First-principles data

Mg₃ZnO₄ (P4̄3m, No. 215), under biaxial strain of -0.5% in the (001) plane by PBE → ε(0) 7
Sb2AsSe2 (C2/m) by r²SCAN+rVV10 → atomic volume 27 Å^3/atom
TiVSi₂ (Pmm2, No. 25), under biaxial strain of +2.4% in the (010) plane by MACE-MPA-0 (machine-learned potential) → energy relative to the unstrained structure 7.561 meV per atom, average in-plane normal stress (+ tensile, − compressive) 3.438 GPa
Ba₃SrNb₂O₉ (P6₃/mmc, No. 194), pressure: 6 GPa by LAK → hole conductivity effective mass (directional harmonic mean) 2.738 m_e
Rb₂TeI₂Cl₄ (P1̄, No. 2) by r²SCAN+rVV10 → formation energy with respect to competing phases 38 meV per atom
Pd5Ga3 (Cmmm), species: O2 by r2SCAN → energy release (−ΔE) on reactive uptake of O₂ 6.04 eV per molecule, O₂ uptake by weight in the first reaction step 1.6 %
Na2HfSe3 (R-3), gap: G0W0 by the Bethe-Salpeter equation (on r²SCAN's bands) → BSE binding energy of the lowest singlet exciton 0.357 eV, splitting between the lowest singlet and the first non-dark singlet 0.000 meV
CdCuP (P6₃/mmc, No. 194) by PET-OMat-S (machine-learned potential) (remark: without LO-TO splitting) → highest-frequency Γ mode without LO–TO splitting 287 cm⁻¹
lutetium(III) telluride (Lu₂Te₃) (Fddd, No. 70) by r²SCAN+rVV10 → theoretical bandgap 0.8 eV
B₄SeS₃ (R3m, No. 160) by r²SCAN+rVV10 → density ρ 3.16 g cm⁻³, formation energy with respect to competing phases 28 meV per atom, cohesion energy 5.02 eV/atom
Li₂ZnB₂ (R3̄m, No. 166) by r2SCAN → theoretical bandgap 0.0 eV
CsRuCl₆ (R3̄, No. 148) by r²SCAN+rVV10 → density ρ 3.44 g cm⁻³, formation energy with respect to competing phases -8 meV per atom, cohesion energy 3.11 eV/atom
SbS2 (C2/m) by a fit to the RPA's screening (on r²SCAN's bands) → reciprocal screening length 1.19 Å⁻¹
FeRhO₄ (I4₁md, No. 109) by a test of r²SCAN+U's magnetic order (no splitting calculated) → average altermagnetic splitting ⟨ΔE⟩ from HSE06 0.000 eV
3R-NbS2 (R3m), sheet, 2 layers by PBE+D3(BJ) → cleaving energy 0.6 J m-2
V₄MoC₅ (P6̄m2, No. 187) by PBE → density ρ 6.37 g cm⁻³, formation energy with respect to competing phases 64 meV per atom, cohesion energy 7.09 eV/atom, N(EF) 0.28 per eV per atom
GaAl₂NAs₂ (I4̄m2, No. 119) by PBEsol → density ρ 4.515 g cm⁻³, mean nearest-neighbor separation 2.208 Å, a-axis lattice constant 3.750 Å, cell length c 15.04 Å, N-site bond length averaged over the 4 nearest neighbours 2.031 Å
elpasolite cesium silver bismuth chloride, pressure: 1 GPa by LDA → theoretical bandgap 1.4 eV [measured: Cs2AgBiCl6 (double perovskite, Fm-3m) at ambient pressure: band gap 2.77 eV]
Tm₄Bi₂UO₁₂ (P1̄, No. 2), temperature: 300 by Boltzmann equation in PET-OMat, on a structure that the potential relaxed and DFT didn't → relative coherence contribution to the lattice thermal conductivity at 300 K (BTE, machine-learned potential) 20 %, fraction of the scattering of heat-carrying phonons arising from four-phonon (4ph) processes at 300 K in a Boltzmann transport calculation with a machine learning interatomic potential (MLIP) 6 %, Λ50 at 300 K (phonon BTE, MLIP) 19.4 nm
TaWTi₂ (F4̄3m, No. 216), same cell size and shape as TaWMo₂ by PBEsol → wavenumber of the lowest-lying optical phonon at the Brillouin zone centre (negative if imaginary) 125.2 cm⁻¹
vanadium(V) oxide (V₂O₅) (P4/n, No. 85) by HSE06, on the structure from r²SCAN, of the electrons alone, at long wavelengths → HSE06 refractive index 2.211, Δn (HSE06) 0.417 [measured: V2O5 (Pmmn): refractive index 2.42]
Sr2O(O2) (C2/m) by r²SCAN+rVV10 → atomic volume 15 Å^3/atom
Pb2ZrVO6 (I4mm) by r²SCAN+U → ΔEf -2.4 eV/atom
Ba₂RhIrN₂ (P4/mmm, No. 123) by r2SCAN → density ρ 7.69 g cm⁻³, cohesion energy 5.05 eV/atom, N(EF) 0.22 per eV per atom
NaMgF3 (Cmcm) by r²SCAN, of the electrons alone, at long wavelengths → index of refraction (n) 1.390, optical birefringence 0.009 [measured: NaMgF3 (neighborite, Pnma): refractive index 1.364 (at 589 nm, mean index), size of the birefringence 0.003 (at 589 nm)]
LiEu₂N (R3̄m, No. 166) by r2SCAN → atomic volume 25 Å^3/atom
ScGaN₂ (R3̄m, No. 166), under biaxial strain of -1% in the (0001) plane by PBE → theoretical bandgap 1.4 eV
diamond cubic silicon by PBEsol → longitudinal acoustic velocity (polycrystalline average) 8.695 km/s, isotropic aggregate VS 5.145 km/s, Debye characteristic temperature from elastic data 624.7 K [measured: longitudinal speed of sound 9.05 km/s, transverse speed of sound 5.3 km/s (cubic), Debye temperature 625 K (diamond, mean value)]
KNa₂BN₂ (I4/mmm, No. 139) by r²SCAN+rVV10 → density ρ 2.29 g cm⁻³, cohesion energy 3.86 eV/atom
ScMn₂Al₃ (Pmmm, No. 47) by r2SCAN → largest atom-resolved magnetic moment 3.21 Bohr magnetons, Js 0.00 T, Fermi-level spin polarization magnitude 0.0 %, ferromagnetic stabilization energy relative to the lowest competing magnetic order -13 meV per magnetic atom
CrMo₂O₈ (C2/m, No. 12) by r²SCAN+U → largest atom-resolved magnetic moment 1.65 Bohr magnetons, Js 0.00 T, ferromagnetic stabilization energy relative to the lowest competing magnetic order -4 meV per magnetic atom
NbW₃ (Pm3̄m, No. 221) by PBE → wavenumber of the lowest-lying optical phonon at the Brillouin zone centre (negative if imaginary) 96.73 cm⁻¹